* orthorhombic Ba2Sc2O5 (space group Pbam, No. 55): r2SCANh unit cell volume 280.4 Å³, number of formula units Z 2, volume per atom 15.58 Å³
* hexagonal Ge3Si3N8 (space group P-6, No. 174): GGA-PBEsol conventional cell volume 161.0 Å³, number of formula units Z 1
* cubic TaRu3H (space group Pm-3m, No. 221): r²SCAN volume of the conventional unit cell 59.85 Å³, number of atoms in the cell 5
* monoclinic Sc2FeGe2 (space group C2/m, No. 12): r²SCAN conventional cell volume 349.4 Å³, number of formula units Z 4, volume per atom 17.47 Å³
* fcc Co: GGA-PBE cell volume V (4 atoms) 43.42 Å³, volume per atom 10.85 Å³
* orthorhombic MgCu2Ga3 (space group Immm, No. 71): r²SCAN conventional cell volume (Z = 4) 372.7 Å³, volume per atom 15.53 Å³
* Ge2Si2BrCl (space group P-3m1): rev-vdW-DF2 unit-cell volume 305.8 Å³, number of formula units Z 2
* cubic DyCuIn (space group F-43m, No. 216): r²SCAN unit-cell volume 272.5 Å³, number of atoms in the cell 12, volume per atom 22.71 Å³
* rock-salt MgO: PBE+D3(BJ) cell volume (Z = 4) 74.52 Å³
* orthorhombic LuPdSi (space group Fdd2, No. 43): r²SCAN cell volume 461.5 Å³, number of formula units Z 8, volume per atom 19.23 Å³
* orthorhombic SrCu2F6 (space group Pnma, No. 62): r²SCAN volume of the conventional unit cell 483.1 Å³, number of atoms in the cell 36
* Al3NP2 (space group C222): MACE-MPA-0 (machine-learned potential) unit cell volume (Z = 4) 399.4 Å³